hexagonal diamond (C)
functional: DFT-PBEsol
unit cell volume: 22.52 Å³
number of atoms in the cell: 4
volume per atom: 5.630 Å³

monoclinic Hf$_2$O$_8$PbSn [C2]
functional: MACE-MPA-0 (machine-learned potential)
remark: doubtful
volume of the unit cell (24 atoms): 287.6 Å³